Formula	Space group	Functional	Remark	Result
Co4Nb3P4Ta	No. 6	MACE-MPA-0 (machine-learned potential)	-	unit cell volume 153.6 Å³; number of formula units Z 1
O6P2PdSr	No. 146	MACE-MPA-0 (machine-learned potential)	doubtful: it relaxed to a cell whose proportions differ from the given one's by over 8%	unit cell volume (hexagonal axes, Z = 3) 589.9 Å³
Cd3Hg3Mg2O8	No. 6	PBEsol	-	unit cell volume (16 atoms) 244.4 Å³; volume per atom 15.27 Å³
rock-salt InSb	No. 225	PBEsol	-	unit cell volume 220.0 Å³; number of atoms in the cell 8
Al2AsIn2P3	No. 35	PBE+D3(BJ)-ATM	-	unit cell volume 374.5 Å³; number of formula units Z 2
F10LuTlZr	No. 4	r2SCAN	-	unit cell volume 444.9 Å³; number of atoms in the cell 26; volume per atom 17.11 Å³
AlGa2InSb4	No. 82	r2SCAN	-	unit cell volume 487.5 Å³; number of atoms in the cell 16; volume per atom 30.47 Å³
Ga3PAs2	Cm	GFN1-xTB (tight binding)	-	unit cell volume (24 atoms) 562.5 Å³
argutite (GeO2)	-	CHGNet 0.3.0 (machine-learned potential)	-	unit cell volume 58.44 Å³; number of formula units Z 2
Pb2S3Zn	No. 71	HSE06	-	unit cell volume (Z = 2) 278.0 Å³; volume per atom 23.17 Å³
BeCs2Se4Zn2	No. 21	r2SCAN+rVV10	-	unit cell volume 487.1 Å³; number of atoms in the cell 18; volume per atom 27.06 Å³
La3N6Ti2	No. 139	r2SCAN	-	unit cell volume 320.1 Å³; number of atoms in the cell 22; volume per atom 14.55 Å³
GaNi2Sb	No. 31	PBEsol	-	unit cell volume (8 atoms) 118.0 Å³; volume per atom 14.75 Å³
CrNi5	F-43m	r2SCAN	not the ground state	unit cell volume (24 atoms) 278.2 Å³
Ag2GeHgS2Te2	No. 42	r2SCAN	-	unit cell volume (Z = 4) 886.0 Å³
Sc2SnC	P63/mmc	r2SCAN+rVV10	-	unit cell volume (Z = 2) 144.6 Å³
Al3B2N3P2	No. 160	HSE06	-	unit cell volume (hexagonal axes) 338.5 Å³; number of formula units Z 3
Au4F4S2Sn	No. 128	r2SCAN+rVV10	-	unit cell volume (22 atoms) 515.9 Å³
rosiaite-type O6PbSb2	-	PET-OMAD-S (machine-learned potential)	-	unit cell volume (Z = 1) 132.7 Å³
BaLiN	No. 107	HSE06	-	unit cell volume (Z = 2) 115.1 Å³
B1 OSr	-	PBE	-	unit cell volume 140.3 Å³; number of formula units Z 4
Mo2S7SeW2	No. 156	GFN1-xTB (tight binding)	doubtful: it relaxed to a cell whose proportions differ from the given one's by over 8%	unit cell volume 210.2 Å³; number of atoms in the cell 12
AgF6Sn	No. 2	PBEsol	-	unit cell volume 120.2 Å³; number of atoms in the cell 8
As2In5N3	No. 5	HSE06	-	unit cell volume (20 atoms) 393.9 Å³
AsBa2	No. 139	SevenNet-l3i5 (machine-learned potential)	-	unit cell volume (Z = 4) 468.8 Å³
rock-salt SnTe	No. 225	MS2	-	unit cell volume 247.4 Å³; number of formula units Z 4
Tl2SeO4	Pnma	B3LYP	it relaxed far from the starting structure	unit cell volume (Z = 4) 600.0 Å³
Heusler LiAg2In	Fm-3m	PBEsol	-	unit cell volume 275.2 Å³; number of formula units Z 4
Co8SiSn3Ti4	No. 166	PBEsol	-	unit cell volume (hexagonal axes) 625.6 Å³; number of formula units Z 3; volume per atom 13.03 Å³
C13H20O3	No. 2	r2SCAN+rVV10	-	unit cell volume (72 atoms) 554.4 Å³
B2CoW2	No. 71	r2SCAN	-	unit cell volume 101.6 Å³; number of formula units Z 2
Be3MgN8Si4	No. 4	PBEsol	-	unit cell volume 284.2 Å³; number of atoms in the cell 32